Computed values

crystal, space group, system, method, remark, "mean in-plane stress, positive in tension [GPa]"
UPt₄B, #191, +1% biaxial strain in the (11-20) plane, HSE06, -, 3.406
Ge₄Sn₄S₂Te₅Se, #10, +3% biaxial strain in the (001) plane, r²SCAN, doubtful, 2.313